Computed values

compound  symmetry  system  functional  remark  result
amorphous Fe57Co30Ta13  -  -  r2SCAN  a learned potential made the glass; some cells are partly ordered  density 9.73 g/cm3
Ca3La2N4  C2/m  -  r2SCAN shifted to the HSE06 gap  -  refractive index extrapolated to infinite wavelength 3.00; high-frequency relative permittivity 8.99; real part of the complex refractive index at 589 nm 3.33; optical birefringence (λ → ∞) 0.452; optical birefringence at 589 nm 1.866; photon energy at which the direct absorption coefficient reaches 1 μm⁻¹ 0.53 eV
AgBS2  P21  -  r2SCAN  -  average energy of the polar longitudinal-optic modes 25 meV
YAu2  I4/mmm  -  r2SCAN  -  vibrational free energy F_vib at T = 50 K 17 meV/atom; vibrational free energy F_vib at T = 100 K 9 meV/atom; vibrational free energy F_vib at T = 200 K -22 meV/atom; vibrational free energy F_vib at T = 298 K -64 meV/atom; vibrational free energy F_vib at T = 600 K -240 meV/atom; vibrational free energy F_vib at T = 1000 K -532 meV/atom
CuC10N3H9Cl2  C2  -  r2SCAN+rVV10  -  mean on-site force constant Φ_ii of Cu 175 N/m; mean on-site force constant Φ_ii of C 809 N/m; mean on-site force constant Φ_ii of N 699 N/m; mean on-site force constant Φ_ii of H 235 N/m; mean on-site force constant Φ_ii of Cl 60 N/m
Mn2RuAl  F-43m  -  r2SCAN  -  real permittivity ε′ at 633 nm 8.2; imaginary part of the dielectric function at 633 nm 26
SnSe2/TeO2 van der Waals heterostructure  -  -  HSE06 with r2SCAN's spin-orbit shift  -  calculated band gap of TeO2 3.665 eV; calculated band gap of SnSe2 1.452 eV
wurtzite BeTe  P63mc  under biaxial strain of -0.75% in the (11-20) plane  PET-OMat-S (machine-learned potential)  -  strain energy per atom 1.077 meV/atom; mean in-plane stress σ_∥ (positive = tensile) -0.997 GPa
NaPuGe2Br8  P2/m  -  r2SCAN+rVV10  -  density of states effective mass for electrons 11 m_0; N_C (300 K) 9.2e+20 per cm³; separation between the lowest conduction band and the next one of the same spin 0.02 eV; opposite-spin CB edge relative to the overall CB minimum 1.29 eV; m*_DOS,h 18 m_0; VB effective density of states at 300 K 1.9e+21 per cm³
In(101) on BaWO4(001) (scheelite structure)  -  -  r2SCAN+rVV10  this method failed a lab check: a work of adhesion's change between two substrates  separation work 0.370 J/m2; W_adh (upper limit 2 × metal surface energy) 0.368 J/m2; contact angle θ 107 deg
CdInPS  P3m1  temperature: 300  Boltzmann equation in the hybrid HSE06  -  directionally averaged HSE06 κ_L at 300 K 21.9 W m-1 K-1; HSE06 Boltzmann-transport lattice thermal conductivity κ_l along the poorest-conducting direction at 300 K 21.37 W m-1 K-1; κ_L,max/κ_L,min at 300 K (HSE06, BTE) 1.03; average fractional linewidth Γ/ω at T = 300 K from the HSE06 phonon BTE 0.59 %; off-diagonal fraction κ_OD/κ_L at 300 K from phonon Boltzmann transport at the HSE06 level 0.10 %
HgVO3  P-1  -  TASK  doubtful  m_h* (harmonic average over directions) 0.980 m_0